At the r²SCAN+rVV10 and r²SCAN level, monoclinic ZnSeO3·H2O (P21/c, no. 14) shows a frequency of the strongest IR mode of 3409 cm-1, a band strength A of the most intense IR absorption of 1220 km/mol, a ΣI_IR of 5503 km/mol and a highest longitudinal-optic (LO) polar mode frequency of 3575 cm-1.
According to r²SCAN+rVV10 and r²SCAN, SrLaAuSe2S (Cmcm) has a frequency of the strongest IR mode of 133 cm-1, a band strength A of the most intense IR absorption of 322 km/mol, a ΣI_IR of 1694 km/mol and a highest longitudinal-optic (LO) polar mode frequency of 249 cm-1.
At the r2SCAN level, orthorhombic Ga1 O7 Sb1 Y2 (Imma, no. 74) shows a frequency of the strongest IR mode of 347 cm-1, a band strength A of the most intense IR absorption of 1514 km/mol, a ΣI_IR of 8718 km/mol and a highest longitudinal-optic (LO) polar mode frequency of 773 cm-1.
According to PBEsol+U, MnRhSnO6 (P42nm) has a frequency of the strongest IR mode of 660 cm-1, a band strength A of the most intense IR absorption of 2306 km/mol, a ΣI_IR of 9764 km/mol and a highest longitudinal-optic (LO) polar mode frequency of 729 cm-1.
According to r2SCAN, rhombohedral potassium bromate (R3m, no. 160) has a frequency of the strongest IR mode of 767 cm-1, a band strength A of the most intense IR absorption of 1099 km/mol, a ΣI_IR of 1548 km/mol and a highest longitudinal-optic (LO) polar mode frequency of 840 cm-1.
At the r²SCAN+U and HSE06 level, monoclinic Ba1 F9 Fe2 Na1 (P21/c, no. 14) shows a frequency of the strongest IR mode of 483 cm-1, a band strength A of the most intense IR absorption of 529 km/mol, a ΣI_IR of 3698 km/mol and a highest longitudinal-optic (LO) polar mode frequency of 602 cm-1.
At the r2SCAN level, cubic magnesium phosphide (Ia-3, no. 206) shows a frequency of the strongest IR mode of 322 cm-1, a band strength A of the most intense IR absorption of 2389 km/mol, a ΣI_IR of 2763 km/mol and a highest longitudinal-optic (LO) polar mode frequency of 412 cm-1.
At the r2SCAN level, orthorhombic rubidium chromate (Pnma, no. 62) shows a frequency of the strongest IR mode of 917 cm-1, a band strength A of the most intense IR absorption of 719 km/mol, a ΣI_IR of 2405 km/mol and a highest longitudinal-optic (LO) polar mode frequency of 976 cm-1.
At the r2SCAN level, rhombohedral Ag3 As1 Se3 (R3c, no. 161) shows a frequency of the strongest IR mode of 227 cm-1, a band strength A of the most intense IR absorption of 243 km/mol, a ΣI_IR of 516 km/mol and a highest longitudinal-optic (LO) polar mode frequency of 244 cm-1.
At the r²SCAN+rVV10 and r²SCAN level, orthorhombic Ba2 La2 Se5 (Cmce, no. 64) shows a frequency of the strongest IR mode of 163 cm-1, a band strength A of the most intense IR absorption of 331 km/mol, a ΣI_IR of 2307 km/mol and a highest longitudinal-optic (LO) polar mode frequency of 212 cm-1.
According to r²SCAN+rVV10 and r²SCAN, GaSiPS (P3m1) has a frequency of the strongest IR mode of 299 cm-1, a band strength A of the most intense IR absorption of 474 km/mol, a ΣI_IR of 871 km/mol and a highest longitudinal-optic (LO) polar mode frequency of 495 cm-1.
At the r2SCAN level, trigonal Ag1 As1 O6 Te1 (P-31c, no. 163) shows a frequency of the strongest IR mode of 528 cm-1, a band strength A of the most intense IR absorption of 2352 km/mol, a ΣI_IR of 5021 km/mol and a highest longitudinal-optic (LO) polar mode frequency of 717 cm-1.
According to r²SCAN+rVV10 and r²SCAN, monoclinic Ga1 I4 K1 (P21/c, no. 14) has a frequency of the strongest IR mode of 215 cm-1, a band strength A of the most intense IR absorption of 106 km/mol, a ΣI_IR of 421 km/mol and a highest longitudinal-optic (LO) polar mode frequency of 237 cm-1.
According to r²SCAN+U and HSE06, tetragonal Cr1 O6 Ta1 Zr1 (P42nm, no. 102) has a frequency of the strongest IR mode of 532 cm-1, a band strength A of the most intense IR absorption of 2299 km/mol, a ΣI_IR of 12959 km/mol and a highest longitudinal-optic (LO) polar mode frequency of 803 cm-1.
At the r²SCAN+U and HSE06 level, monoclinic iron phosphate (P21/c, no. 14) shows a frequency of the strongest IR mode of 1047 cm-1, a band strength A of the most intense IR absorption of 1232 km/mol, a ΣI_IR of 6775 km/mol and a highest longitudinal-optic (LO) polar mode frequency of 1241 cm-1.
At the r2SCAN level, orthorhombic Ca1 Hf2 O8 Te1 (Cmmm, no. 65) shows a frequency of the strongest IR mode of 639 cm-1, a band strength A of the most intense IR absorption of 1973 km/mol, a ΣI_IR of 11622 km/mol and a highest longitudinal-optic (LO) polar mode frequency of 813 cm-1.